DFT results

[r²SCAN+rVV10 with HSE06 band edges] BeS(110) on LiZnN(110), lattice match 2: valence-band edge of BeS above that of LiZnN = -0.459 eV, conduction-band edge of BeS above that of LiZnN = 1.72 eV
[r²SCAN+rVV10 with HSE06 band edges] BaF2(111) on LiCl(100): valence-band edge of BaF2 above that of LiCl = -2.48 eV, conduction-band edge of BaF2 above that of LiCl = -1.54 eV
[r²SCAN+rVV10 with HSE06 band edges] I4/mmm Ba2ZrO4(001) on Fm-3m Tl2PtCl6(100): valence-band edge of Ba2ZrO4 above that of Tl2PtCl6 = 0.862 eV, conduction-band edge of Ba2ZrO4 above that of Tl2PtCl6 = 2.91 eV
[r²SCAN+rVV10 with HSE06 band edges] HfS2(0001) on AgGaS2(110): valence-band edge of HfS2 above that of AgGaS2 = -0.41 eV, conduction-band edge of HfS2 above that of AgGaS2 = -0.83 eV